PET-OMat-S (machine-learned potential) gives Zr3Te2Se [Cmcm] a conventional cell volume (Z = 4) of 549.0 Å³.